HSE06 with spin–orbit coupling run on tetragonal CsPb2Cl5 (space group I4/mcm), holes finished: Seebeck coefficient at 600 K (doping 1e+18 per cm³) = 794 μV/K, Seebeck coefficient at 600 K (doping 1e+19 per cm³) = 595 μV/K, Seebeck coefficient at 600 K (doping 1e+20 per cm³) = 396 μV/K, Seebeck coefficient at 600 K (doping 1e+21 per cm³) = 195 μV/K
r2SCAN run on Sc4Ni3Au (space group R-3m) finished: states at the Fermi level = 0.64 per eV per atom
HSE06 with spin–orbit coupling run on CuMg2InS4 (space group I-42m), electrons finished: Seebeck coefficient at 600 K (doping 1e+18 per cm³) = -401 μV/K, Seebeck coefficient at 600 K (doping 1e+19 per cm³) = -211 μV/K, Seebeck coefficient at 600 K (doping 1e+20 per cm³) = -71 μV/K
r2SCAN run on BaScSi (space group P4/nmm) finished: bulk modulus = 39 GPa
r2SCAN run on CaY3S4 (space group Pmmm) finished: nearest neighbours (Y–S) = 2.72 Å, nearest neighbours (Ca–S) = 2.77 Å
r2SCAN run on CrAs2 (space group C2/m) finished: mean Bader charge (Cr) = 0.91 e, mean Bader charge (As) = -0.45 e
r2SCAN+rVV10 run on monolayer WTeSe stacked on monolayer WSeS finished: binding energy = 17.6 meV/Å², spacing = 3.45 Å, interface dipole = -0.0302 eV
r2SCAN run on Sr3YSb3 (space group R3), no spin finished: volume = 34 Å³/atom
r2SCAN+rVV10 run on o'-P2O5 (space group Pnma) finished: electron mass within layers = 0.49 m_e, electron density of states mass = 0.57 m_e, effective density of conduction states at 300 K = 1.1e+19 per cm³, distance to the next conduction band = 0.54 eV, hole mass = 3.4 m_e, hole mass within layers = 2.4 m_e
r2SCAN run on Fe4Co (space group I4/mmm) finished: nearest neighbours (Fe–Co) = 2.45 Å, nearest neighbours (Fe–Fe) = 2.46 Å
HSE06 with spin–orbit coupling run on Ba2MgP2 (space group Cmc21) finished: undoped conductivity over relaxation time (a, 900 K) = 0.00062 ×10¹⁸ per Ω m s, undoped conductivity over relaxation time (b, 900 K) = 0.00017 ×10¹⁸ per Ω m s, undoped conductivity over relaxation time (c, 900 K) = 0.00024 ×10¹⁸ per Ω m s
HSE06 run on NaYbSe2 (space group R-3m) finished: sizes of the largest moments within atomic spheres (Yb) = 0.96 μB
r2SCAN+U+rVV10 run on Cu5FeCl12 (space group P-1) finished: formation energy = -0.8 eV/atom
r2SCAN run on Y3Ru2Rh (space group P4/mmm) finished: states at the Fermi level = 0.50 per eV per atom
LDA run on BeTl2GeTe4 (space group Fmm2) (remark: doubtful: it includes the strain energy of another functional's geometry) finished: energy relative to the I-42m order with 100% unlike pairs = 13.51 meV/atom
r2SCAN with HSE06 band edges run on LaMg2NbN4 (space group Pmn21), C_N, site 2a at 0 0.14 0.53, in the growth that favours it most finished: formation energy with Fermi level at valence band top (charge +1) = 1.32 eV, formation energy with Fermi level at valence band top (charge 0) = 1.88 eV, formation energy with Fermi level at valence band top (charge -1) = 3.36 eV
r2SCAN with HSE06 band edges run on SrWO4 (space group P4/nbm), H_i, in the growth that favours it most finished: formation energy with Fermi level in mid gap = 0.71 eV
r2SCAN run on Y3MgRh3Zn2 (space group Amm2) finished: highest phonon energy = 34 meV
HSE06 run on ordered In0.25Al0.75N (space group Cm), Mg_In (remark: further charges may be stable) finished: transition level above valence band (0/-1) = 0.54 eV, transition level below conduction band (0/-1) = 2.97 eV
PBEsol run on YScPd2Ga2 (space group P-3m1) finished: density of states within about 0.2 eV of the Fermi level = 0.559 states/eV per atom, shear modulus (Hill average) = 41.13 GPa, Young's modulus (Hill average) = 109.1 GPa, elastic constant C11 = 212.8 GPa, elastic constant C12 = 108.4 GPa, elastic constant C13 = 64.57 GPa
r2SCAN run on TiTaNbIr (space group F-43m), -1.5% biaxial strain in the (001) plane, other dimensions held finished: lowest optical phonon at the zone centre (negative if imaginary) = 163.0 cm⁻¹
r2SCAN run on ScTi5Rh6 (space group Cmmm) finished: resistivity times mean free path along worst axis = 27.3 ×10⁻¹⁶ Ω m²
r2SCAN+rVV10 run on AmBrCl2 (space group Pm) finished: magnetic moment = 1.5 μB/atom
r2SCAN run on Li3SrMnN3 (space group R-3), at 300 K finished: cubic forces at classical thermal displacements percent of harmonic = 18, four phonon percent of heat carrying phonons scattering = 5, tunnelling percent of conductivity = 6